First-principles data

When N at the O position in ordered In$_{1.5}$Ga$_{0.5}$O$_3$ (R-3, no. 148) (Wyckoff position 18f (0.02, 0.2, 0.4)) is calculated with r²SCAN with HSE06 band edges (remark: further charges may be stable), the zero phonon line (hole capture at charge -1) is 2.04 eV, the relaxation energy (hole capture at charge -1) is 0.77 eV, the mean phonon energy (hole capture at charge -1) is 47 meV, the lower bound on the Huang Rhys factor (hole capture at charge -1) is 16.4, the classical barrier to nonradiative capture (hole capture at charge -1) is 0.52 eV and the emission peak if radiative (hole capture at charge -1) is 1.27 eV.

We ran r²SCAN with HSE06 band edges on antisite Si on the Cu sublattice in Cu$_2$SiS$_3$ (Cmc2$_1$, no. 36) (remark: further charges may be stable) and found that its zero phonon line (hole capture at charge -1) is 1.55 eV, its relaxation energy (hole capture at charge -1) is 0.68 eV, its mean phonon energy (hole capture at charge -1) is 21 meV, its classical barrier to nonradiative capture (hole capture at charge -1) is 0.28 eV, its emission peak if radiative (hole capture at charge -1) is 0.87 eV and its emission width at 300 K (hole capture at charge -1) is 0.45 eV.

When a Ga interstitial in CaGa$_2$O$_4$ (P2$_1$/c, no. 14) is calculated with r²SCAN with HSE06 band edges (remark: further charges may be stable), the zero phonon line (hole capture at charge +1) is 2.75 eV, the relaxation energy (hole capture at charge +1) is 1.36 eV, the mean phonon energy (hole capture at charge +1) is 50 meV, the lower bound on the Huang Rhys factor (hole capture at charge +1) is 27.5, the classical barrier to nonradiative capture (hole capture at charge +1) is 0.35 eV and the emission peak if radiative (hole capture at charge +1) is 1.39 eV.

When Si at the Sb position in LaSbO$_4$ (P2$_1$/c, no. 14) is calculated with r²SCAN with HSE06 band edges (remark: further charges may be stable), the zero phonon line (electron capture at charge 0) is 3.37 eV, the relaxation energy (electron capture at charge 0) is 1.78 eV, the mean phonon energy (electron capture at charge 0) is 62 meV, the lower bound on the Huang Rhys factor (electron capture at charge 0) is 28.8, the classical barrier to nonradiative capture (electron capture at charge 0) is 0.36 eV and the emission peak if radiative (electron capture at charge 0) is 1.60 eV.

When a S interstitial in Bi$_3$GaS$_6$ (Cmc2$_1$, no. 36) is calculated with r²SCAN+rVV10 with HSE06 band edges (remark: further charges may be stable), the zero phonon line (electron capture at charge +4) is 1.28 eV and the classical barrier to nonradiative capture (electron capture at charge +4) is 0.03 eV.

We ran DD-RSH-CAM on a Na substitutional in cubic diamond (C) and found that its zero phonon line (hole capture at charge -1) is 3.62 eV, its relaxation energy (hole capture at charge -1) is 0.10 eV, its mean phonon energy (hole capture at charge -1) is 104 meV, its classical barrier to nonradiative capture (hole capture at charge -1) is 29.85 eV, its emission peak if radiative (hole capture at charge -1) is 3.51 eV and its emission width at 300 K (hole capture at charge -1) is 0.25 eV.

We ran r²SCAN with HSE06 band edges on N at the O position in K$_2$Ca$_6$Si$_4$O$_{15}$ (P2/c, no. 13) (2e Wyckoff site, (x, y, z) = (0, 0.26, 0.25)) and found that its zero phonon line (electron capture at charge 0) is 4.42 eV, its relaxation energy (electron capture at charge 0) is 1.27 eV, its mean phonon energy (electron capture at charge 0) is 77 meV, its lower bound on the Huang Rhys factor (electron capture at charge 0) is 16.4 and its emission peak if radiative (electron capture at charge 0) is 3.15 eV.

When antisite N on the Zn sublattice in β-NaFeO2-type ZnGeN$_2$ is calculated with r²SCAN with HSE06 band edges, the zero phonon line (hole capture at charge 0) is 1.67 eV, the relaxation energy (hole capture at charge 0) is 0.63 eV, the mean phonon energy (hole capture at charge 0) is 59 meV, the lower bound on the Huang Rhys factor (hole capture at charge 0) is 10.7, the classical barrier to nonradiative capture (hole capture at charge 0) is 0.43 eV and the emission peak if radiative (hole capture at charge 0) is 1.04 eV.

We ran r²SCAN with HSE06 band edges on N vacancy in Ag3NSeO3 (R3c) (remark: Its formation energy is below zero at every Fermi level, so either the crystal takes up this defect in bulk, or a competing phase that would limit it isn't listed) and found that its zero phonon line (hole capture at charge 0) is 1.02 eV, its relaxation energy (hole capture at charge 0) is 0.37 eV, its mean phonon energy (hole capture at charge 0) is 24 meV, its classical barrier to nonradiative capture (hole capture at charge 0) is 0.28 eV, its emission peak if radiative (hole capture at charge 0) is 0.64 eV and its emission width at 300 K (hole capture at charge 0) is 0.34 eV.

We ran DD-RSH-CAM on C vacancy in 4H-SiC (P63mc) (site 2a at 0 0 0.19) (remark: further charges may be stable) and found that its zero phonon line (hole capture at charge +1) is 1.81 eV, its relaxation energy (hole capture at charge +1) is 0.60 eV, its mean phonon energy (hole capture at charge +1) is 60 meV, its lower bound on the Huang Rhys factor (hole capture at charge +1) is 9.9, its classical barrier to nonradiative capture (hole capture at charge +1) is 0.62 eV and its emission peak if radiative (hole capture at charge +1) is 1.22 eV.

We ran r²SCAN with HSE06 band edges on S at the O position in α-Li$_2$O and found that its zero phonon line (electron capture at charge +1) is 5.53 eV, its relaxation energy (electron capture at charge +1) is 0.86 eV, its mean phonon energy (electron capture at charge +1) is 80 meV, its lower bound on the Huang Rhys factor (electron capture at charge +1) is 10.7, its classical barrier to nonradiative capture (electron capture at charge +1) is 6.38 eV and its emission peak if radiative (electron capture at charge +1) is 4.68 eV.

We ran r²SCAN with HSE06 band edges on Y on Ba's site in BaMo3O10 (P21/c) (remark: further charges may be stable) and found that its zero phonon line (hole capture at charge 0) is 3.16 eV, its relaxation energy (hole capture at charge 0) is 0.76 eV, its mean phonon energy (hole capture at charge 0) is 85 meV, its lower bound on the Huang Rhys factor (hole capture at charge 0) is 8.9, its classical barrier to nonradiative capture (hole capture at charge 0) is 1.88 eV and its emission peak if radiative (hole capture at charge 0) is 2.40 eV.